Ga2Te5(101) deposited on CdTe(100)
functional: r²SCAN+rVV10 with HSE06 band edges
valence offset (film less substrate): -0.0788 eV
conduction offset (film less substrate): 0.125 eV

orthorhombic ordered Hf0.5Zr0.5Si (space group #26)
functional: r2SCAN meta-GGA
mean Bader basin volume (Hf): 15.0 Å³
mean Bader basin volume (Zr): 14.6 Å³
mean Bader basin volume (Si): 19.8 Å³

tetragonal AgMg2GaTe4 (space group #121)
functional: HSE06 hybrid DFT
calculated band gap: 2.1 eV

Cu6GeNbS8 (space group P63mc), at 300 K
functional: r2SCAN meta-GGA
frequency below which heat is carried (50%): 33 cm-1
frequency below which heat is carried (90%): 52 cm-1

trigonal K3Cl2Br (space group #164)
functional: HSE06 hybrid DFT
calculated band gap: 5.7 eV

orthorhombic SrYGe3 (space group #63)
functional: r2SCAN meta-GGA
reflectance (450 nm): 41 %
reflectance (550 nm): 43 %
reflectance (633 nm): 44 %
reflectance (650 nm): 44 %

tetragonal Hf15Te16 (space group #107)
functional: r²SCAN+rVV10
shear modulus: 37 GPa
Young's modulus: 88 GPa

orthorhombic Ti6CuRu2Zn3 (space group #65)
functional: rMS-RPBEl
energy of formation: -0.4 eV/atom

La2NbVO8 (space group I-4m2)
functional: HSEsol
remark: doubtful: it includes the strain energy of another functional's geometry
energy of mixing from LaVO4 and LaNbO4 in the I41/amd structure: 1.775 meV/atom

Mg4SnSe6 (space group Cc), Sn on Mg's site, site 4a at 0.13 0.1 0.79, in the growth that favours it most
functional: r²SCAN+rVV10 with HSE06 band edges
remark: further charges may be stable
formation energy with Fermi level at valence band top (charge +2): -1.49 eV
formation energy with Fermi level at valence band top (charge +1): -0.72 eV
formation energy with Fermi level at valence band top (charge 0): 0.33 eV

monoclinic Na2CeNpS4 (space group #10)
functional: r²SCAN shifted to the HSE06 gap
calculated onset above band gap: 0.16 eV
onset of direct absorption at 10 per μm: 2.76 eV
direct absorption at 589 nm: 0.052 per μm
efficiency of an ideal solar cell 0.5 μm thick by direct absorption: 14.5 %

RhGa/diamond(100) Schottky junction
functional: r²SCAN with HSE06 band edges
remark: this method failed its lab check
electron barrier: 4.57 eV
hole barrier: 0.73 eV